Simulation summary

ZrTa2Ga2 (space group P4/mbm) by DFT-r2SCAN => NN Ga–Ga separation 2.48 Å, minimum Ta–Ga interatomic distance 2.67 Å, minimum Zr–Ga interatomic distance 2.80 Å
MnRhZrO5 (space group P21/c) by r²SCAN+U => calculated Eg (direct) 0.09 eV
V2GaC (space group P63/mmc), -1% uniaxial strain along [1-100] by DFT-HSE06 => calculated bandgap energy 0.0 eV
rhombohedral Ti3C2O2 (space group R-3m) by DFT-r2SCAN => formation energy -1.9 eV atom⁻¹
trigonal BaAgIrF6 (space group P312) by r²SCAN shifted to the HSE06 gap + spin-orbit coupling => n∞ 1.58, high-frequency dielectric constant 2.49, index of refraction n for 589 nm light 1.60, long-wavelength refractive-index anisotropy 0.021, optical birefringence at 589 nm 0.024, Abbe coefficient 52
monoclinic GaAlS2Se (space group Cm), +2.4% uniaxial strain parallel to [010] by DFT-HSE06 => calculated bandgap energy 2.9 eV
(0001)-oriented rhombohedral CdSn2As2 surface (space group R-3m), Sn-terminated, with As beneath by r²SCAN+rVV10 => E_surf 0.5 J/m²
hexagonal MgIrZnSi (space group P6_3mc) by DFT-r2SCAN => incompressibility 140 GPa
(110)-oriented orthorhombic Cs2Cu2ThS4 surface (space group Pnnm) by DFT-r2SCAN => E_surf 0.2 J/m²
monoclinic Ti2Pd2Pt5 (space group C2/m) by DFT-r2SCAN => density of states at the Fermi level 0.60 per eV per atom
monoclinic Nb2V2B3 (space group C2/m) by HSE12s+SOC => calculated bandgap energy 0.0 eV
monoclinic SrPdF5 (space group C2/c) by DFT-r2SCAN => calculated bandgap energy 1.2 eV
(001)-oriented tetragonal PrRh2Ge2 surface (space group I4/mmm), terminated by a half-occupied layer of Pr, with Ge beneath by DFT-r2SCAN => workfunction 2.3 eV
tetragonal In2TeSe4 (space group I4/m), indium vacancy defect by r²SCAN+rVV10 with HSE06 band edges => (0/+) defect level above the top of the valence band 0.16 eV, (0/+) defect level below the bottom of the conduction band 1.89 eV, (-/0) defect level above the top of the valence band 0.43 eV, (-/0) defect level below the bottom of the conduction band 1.62 eV
rhombohedral Zr2BCl2 (space group R-3m) by r²SCAN+rVV10 => atomic volume 19 Å3/atom
MgZrIrCu (space group F-43m) by DFT-r2SCAN => λ at the reflectance dip 540 nm, R at the reflectance dip 39 %